| Formula | Symmetry | Method | Result |
|---|---|---|---|
| AlCsS2 | Fd-3m | PBEsol | volume of the unit cell 1034 Å³; number of formula units Z 8 |
| SnCe2Rb3S6 | C2/m | r2SCAN+rVV10 | unit cell volume 690.0 Å³; number of formula units Z 2 |
| Mn6NbGe6 | P6/mmm | r2SCAN | volume of the conventional unit cell (13 atoms) 180.8 Å³ |
| Zn7Mn2Mg3K3SbP8 | Cm | r2SCAN | cell volume V 1029 Å³; number of formula units Z 2 |
| Zr2CO | P4/mmm | MACE-MPA-0 (machine-learned potential) | unit-cell volume (Z = 1) 50.29 Å³ |
| MgLa6Ca | C2/m | r2SCAN | cell volume V 583.0 Å³; number of formula units Z 2 |
| Rb2MnF6 | P63mc | HSE06 | volume of the conventional unit cell (18 atoms) 306.0 Å³; volume per atom 17.00 Å³ |
| Ge7S2Se2Te3 | R-3m | MACE-MPA-0 (machine-learned potential) | unit cell volume (hexagonal axes, 42 atoms) 994.8 Å³ |